Calculated properties

ThOTe (space group #129) / DFT (PBE) / unit-cell volume 131.9 Å³ / number of atoms in the cell 6
K$_2$Ag$_2$GeSe$_4$ (space group #70) / r2SCAN+rVV10 / unit-cell volume 1956 Å³ / number of atoms in the cell 72
intermetallic Fe$_2$CoPt$_3$Ni$_2$ (space group #65) / EAM (force field) / unit-cell volume (16 atoms) 195.4 Å³
BaPtWO6 (space group P312) / PET-OMat-S (machine-learned potential) / unit-cell volume 144.3 Å³ / number of formula units Z 1
GaNbC$_2$ (gallium niobium carbide) (space group #186) / SevenNet-l3i5 (machine-learned potential) / unit-cell volume 105.3 Å³ / number of formula units Z 2
LaOs$_2$Si$_2$ (lanthanum osmium silicide) (space group #139) / HISS / unit-cell volume (10 atoms) 176.6 Å³
ordered Sn$_{0.1}$Si$_{0.4}$Ge$_{0.5}$ (space group #82) / PET-OMat-S (machine-learned potential) / unit-cell volume (20 atoms) 465.1 Å³ / volume per atom 23.25 Å³
intermetallic Nb$_3$WMn$_4$ (space group #47) / DFT (r2SCAN) / unit-cell volume 111.5 Å³ / number of formula units Z 1
Zn2(BO3)Cl (space group R-3c) / DFT (r2SCAN) / unit-cell volume (hexagonal axes) 758.5 Å³ / number of atoms in the cell 42
D03-ordered Fe$_3$Co / DFT (r2SCAN) / unit-cell volume (16 atoms) 182.9 Å³
Hf$_4$CN$_3$ (space group #12) / DFT (PBE) / unit-cell volume 192.8 Å³ / number of formula units Z 2
Al$_2$GaAs$_3$ (aluminum gallium arsenide) (space group #119) / PET-MAD-S 1.6 (machine-learned potential) / unit-cell volume 274.7 Å³ / number of atoms in the cell 12 / volume per atom 22.90 Å³
Sr$_2$CdSb$_2$ (strontium cadmium antimonide) (space group #36) / DFT (r2SCAN) / unit-cell volume 682.1 Å³ / number of formula units Z 4 / volume per atom 34.10 Å³
RuSe$_2$ (ruthenium selenide) (space group #58) / PET-OMat-S+D3(BJ) (machine-learned potential) / unit-cell volume (6 atoms) 108.9 Å³ / volume per atom 18.15 Å³
Mn$_7$InN$_2$ (manganese indium nitride) (space group #123) / DFT (r2SCAN) / unit-cell volume 130.3 Å³ / number of atoms in the cell 10
BaGaGe (barium gallium germanide) (space group #187) / DFT (PBEsol) / unit-cell volume (3 atoms) 80.60 Å³
Ca$_2$LaYMg$_4$Si$_4$ (space group #12) / DFT (PBEsol) / unit-cell volume 523.4 Å³ / number of formula units Z 2 / volume per atom 21.81 Å³
Au6LiAgZn4 (space group I4/mmm) / DFT (r2SCAN) / unit-cell volume 382.7 Å³ / number of formula units Z 2 / volume per atom 15.94 Å³
Zr$_2$CSn MAX phase / DFT (PBEsol) / unit-cell volume (Z = 2) 140.9 Å³ / volume per atom 17.61 Å³
SbAl$_3$P$_4$ (space group #156) / PET-OMat-S (machine-learned potential) / unit-cell volume 184.7 Å³ / number of formula units Z 1
K$_2$CrH$_5$ (potassium chromium hydride) (space group #123) / DFT (r2SCAN) (remark: not the ground state) / unit-cell volume (Z = 1) 128.1 Å³
NiAs-type AlAs / DFT-LDA / unit-cell volume 71.24 Å³ / number of atoms in the cell 4
rutile VO$_2$ (space group #136) / PET-OMat-S (machine-learned potential) (remark: doubtful: it relaxed to a cell whose proportions differ from the given one's by over 8%) / unit-cell volume (Z = 2) 61.81 Å³
Cs$_4$KCuO$_2$Se (space group #123) / DFT (r2SCAN) / unit-cell volume (9 atoms) 311.7 Å³